First-principles data

r2SCAN+U predicts that CoF2 (Pbcn, No. 60) has a conventional cell volume of 138.8 Å³ and a number of formula units Z of 4. hybrid DFT (HSE06) predicts that Ag2CuTaTe4 (P-42m, No. 111) has a conventional cell volume (8 atoms) of 255.1 Å³ and a volume per atom of 31.89 Å³. DFT (LDA) gives Ta2NbW5C2N6 (I4mm, No. 107) a unit cell volume of 325.6 Å³ and a number of formula units Z of 2. r2SCAN+rVV10 gives Cs2NaAs7 (P2_1/c, No. 14) a unit cell volume of 1297 Å³ and a number of formula units Z of 4.